Simulation summary

L12 VPd3, +3% uniaxial strain parallel to [001] by r2SCAN+SOC (remark: doubtful: the cells may be in different spin or electronic states, so their differences needn't come from the stated change) → magnetic moment per atom 0.4 μ_B/atom
LaCu3Zn2 in P6/mmm by r²SCAN → reflectance (λ = 450 nm) 49 %, reflectance (λ = 550 nm) 55 %, reflectance (λ = 633 nm) 68 %, reflectance (λ = 650 nm) 71 %
rhombohedral Bi4Se3(0001) grown on cubic hafnium oxide (111) by r2SCAN+rVV10 (remark: this method failed a lab check: work of separation) → work per unit area to separate the interface into two free surfaces 0.331 J/m²
Cd2SSe in P63mc by r²SCAN (remark: without LO-TO splitting) → highest optical phonon frequency at Γ 288 1/cm
GaTiN2 in P2/m by r²SCAN → crystal density 4.54 g/cm^3, energy relative to competing phases 442 meV per atom, E_coh 5.13 eV/atom
Rb2KTiBr6 in Pmmn by r2SCAN+U+rVV10 → Ti local moment 0.88 μ_B
CePuO4 in R-3m by r²SCAN → calculated bandgap energy 0.8 eV
Ti6BeBi2 in P-62m by r²SCAN (remark: the magnetic order is undecided) → maximum magnetic moment on an individual atom 0.21 μ_B, saturation magnetic polarisation Js 0.00 T, unsigned degree of spin polarisation at EF 0.00 %, E(lowest non-FM order) − E(FM) -1 meV per magnetic atom